Calculated properties

With revTPSS, we obtain for orthorhombic WS$_2$O (space group Cmme) (remark: doubtful: it includes the strain energy of another functional's geometry) an energy of mixing from WO3 and WS3 in the P4/nmm structure of -7.560 meV/atom.